Computed values

Crystal	Space group	Functional	Result
PbSi<sub>2</sub>O<sub>6</sub>	C2/c	r2SCAN+rVV10	unit cell volume (Z = 4) 454.0 Å³
Ba<sub>2</sub>TiZrO<sub>6</sub>	P4/mmm	PBEsol	conventional cell volume (10 atoms) 137.2 Å³
anyuiite (AuPb<sub>2</sub>)	-	r2SCAN	volume of the unit cell (12 atoms) 314.4 Å³; volume per atom 26.20 Å³
Sr<sub>6</sub>Bi<sub>3</sub>IBr<sub>2</sub>	C2/m	optB88-vdW	volume of the conventional unit cell (Z = 2) 951.9 Å³
Cu<sub>2</sub>NbSbO<sub>6</sub>	C2/m	SCAN	cell volume V (Z = 4) 544.0 Å³
La2AgNiSb2	P-6m2	r2SCAN	cell volume (Z = 1) 153.8 Å³; volume per atom 25.63 Å³
Mo<sub>4</sub>N<sub>3</sub>	Cmmm	PBEsol	unit cell volume 149.5 Å³; number of atoms in the cell 14
Sn<sub>3</sub>SiGe	Pm	r2SCAN	volume of the unit cell (20 atoms) 589.1 Å³; volume per atom 29.45 Å³
K<sub>4</sub>Mg<sub>2</sub>SnSi	Amm2	mBEEF	conventional cell volume 589.9 Å³; number of atoms in the cell 16
Sr<sub>3</sub>MnNiO<sub>6</sub>	C2/c	PBE+U	volume of the conventional unit cell (Z = 4) 593.6 Å³; volume per atom 13.49 Å³
Ti<sub>2</sub>Ru<sub>4</sub>IrAl<sub>3</sub>	P4mm	PET-OMat-S (machine-learned potential)	volume of the conventional unit cell (Z = 1) 140.4 Å³; volume per atom 14.04 Å³
TiBrCl	P4/nmm	PET-OMat-S (machine-learned potential)	cell volume V 136.6 Å³; number of atoms in the cell 6
W<sub>2</sub>CoAg	Pmm2	PBEsol	unit cell volume 57.29 Å³; number of formula units Z 1
TlSn<sub>2</sub>Sb	Pmmn	r2SCAN+rVV10	conventional cell volume (Z = 2) 288.2 Å³
SrMg2Pb	P4/mmm	PBEsol	cell volume (Z = 1) 118.2 Å³
Rh<sub>2</sub>NiPtGe<sub>2</sub>	P-4m2	optB86b-vdW	unit cell volume (6 atoms) 92.55 Å³
Mn6FeNi	Pm-3	PET-OMat-S (machine-learned potential)	unit cell volume 86.78 Å³; number of atoms in the cell 8
MgRh2In	Fm-3m	PBEsol	cell volume V 246.5 Å³; number of formula units Z 4; volume per atom 15.40 Å³
InAlB<sub>4</sub>N<sub>6</sub>	Cm	MACE-MPA-0 (machine-learned potential)	volume of the conventional unit cell (24 atoms) 193.5 Å³
LiMgP<sub>7</sub>	P2<sub>1</sub>3	r2SCANh	conventional cell volume (Z = 4) 766.4 Å³
Ta<sub>11</sub>NbSe<sub>48</sub>I<sub>4</sub>	P2	PET-OMat-S (machine-learned potential)	volume of the conventional unit cell 1868 Å³; number of formula units Z 1
Ba<sub>2</sub>MnCrO<sub>6</sub>	C2/m	r2SCAN+U	volume of the conventional unit cell 274.4 Å³; number of formula units Z 2; volume per atom 13.72 Å³
Be<sub>4</sub>S<sub>3</sub>O	P-43m	r2SCAN+D4	unit-cell volume (Z = 1) 97.02 Å³; volume per atom 12.13 Å³
InCuNiSn	F-43m	PBEsol	cell volume (Z = 4) 272.1 Å³